{"compound": "zincblende gallium mononitride", "system": "biaxial ε∥ = +1%, (110) plane", "method": "Stillinger-Weber (force field)", "energy relative to the unstrained cell [meV/atom]": 2.791, "mean in-plane stress, positive in tension [GPa]": 3.868}
{"compound": "L12 Ni3Pt", "system": "ε_[110] = +3%, uniaxial", "method": "MEAM (force field)", "energy relative to the unstrained cell [meV/atom]": 7.108, "uniaxial stress, positive in tension [GPa]": 6.041}
{"compound": "tetragonal SnHf3O8", "space_group": "I-42m, #121", "system": "biaxial ε∥ = +3.6%, (001) plane", "method": "PET-OMat-S (machine-learned potential)", "energy relative to the unstrained cell [meV/atom]": 43.34, "mean in-plane stress, positive in tension [GPa]": 16.03}
{"compound": "Ni3Sn4", "space_group": "C2/m", "system": "-1.2% uniaxial strain along [100]", "method": "DFT (PBEsol)", "energy relative to the unstrained cell [meV/atom]": 1.262, "uniaxial stress, positive in tension [GPa]": -1.894}
{"compound": "rhombohedral CuScO2", "system": "biaxial ε∥ = +1.5%, (11-20) plane", "method": "optB88-vdW", "energy relative to the unstrained cell [meV/atom]": 5.022, "mean in-plane stress, positive in tension [GPa]": 4.596}
{"compound": "Al5As4Sb", "space_group": "I-4", "system": "+0.8% uniaxial strain along [001]", "method": "DFT (r2SCAN)", "energy relative to the unstrained cell [meV/atom]": 0.369, "uniaxial stress, positive in tension [GPa]": 0.622}
{"compound": "triclinic TlTeS", "space_group": "P1, #1", "system": "biaxial ε∥ = +2.25%, (001) plane", "method": "rev-vdW-DF2", "energy relative to the unstrained cell [meV/atom]": 2.429, "mean in-plane stress, positive in tension [GPa]": 0.528}
{"compound": "monoclinic GaIn5As2Sb4", "space_group": "Cm, #8", "system": "biaxial ε∥ = +0.5%, (010) plane", "method": "DFT (r2SCAN)", "energy relative to the unstrained cell [meV/atom]": 0.446, "mean in-plane stress, positive in tension [GPa]": 0.478}
{"compound": "rhombohedral Au3RbSi", "space_group": "R3m, #160", "system": "biaxial ε∥ = +1%, (11-20) plane", "method": "DFT (r2SCAN)", "energy relative to the unstrained cell [meV/atom]": 1.368, "mean in-plane stress, positive in tension [GPa]": 0.925}
{"compound": "tetragonal copper indium ditelluride", "space_group": "I-42d, #122", "system": "biaxial ε∥ = -0.5%, (110) plane", "method": "DFT (PBEsol)", "energy relative to the unstrained cell [meV/atom]": 0.413, "mean in-plane stress, positive in tension [GPa]": -0.453}
{"compound": "trigonal AlSCl", "space_group": "P3m1, #156", "system": "ε_[1-100] = +1%, uniaxial", "method": "rVV10", "energy relative to the unstrained cell [meV/atom]": 0.576, "uniaxial stress, positive in tension [GPa]": 0.785}
{"compound": "vacancy-ordered double perovskite cesium hexachloroplatinate(IV)", "system": "ε_[110] = +1.6%, uniaxial", "method": "DFT (PBEsol)", "energy relative to the unstrained cell [meV/atom]": 0.286, "uniaxial stress, positive in tension [GPa]": 0.254}